[RPBE] orthorhombic Cs2AgVS4 (space group Fddd): unit cell volume (64 atoms) = 2313 Å³, volume per atom = 36.14 Å³